Computed values

Ba3Ca4Sn4 (space group Immm) by DFT-r2SCAN -> elastic constant (C11) 64.5 GPa, elastic constant (C12) 22.9 GPa, elastic constant (C13) 11.8 GPa, elastic constant (C22) 44.1 GPa, elastic constant (C23) 15.4 GPa, elastic constant (C33) 70.5 GPa
C15 NbCo2 (space group Fd-3m) by DFT-r2SCAN -> highest phonon frequency 366 cm-1, mean phonon frequency 195 cm-1, Debye temperature of the mean phonon frequency 375 K, widest phonon gap 0 cm-1, zero point energy 36.3 meV/atom, isochoric specific heat at 298 K 0.327 J/(g K); vs measured: Debye temperature 495 K (MgCu2 type, calorimetric, extrapolated to 0 K)
Ni$_5$ZnAl$_2$ (space group No. 65) by DFT-r2SCAN -> shear modulus 94.0 GPa, Young's modulus 242 GPa, Poisson ratio 0.29, density 7.61 g/cm³, hydrostatic bulk modulus 188 GPa, universal anisotropy index 1.2
Mn5Se8 (space group F-43m) by DFT-r2SCAN -> net magnetic moment 1.46 μB/atom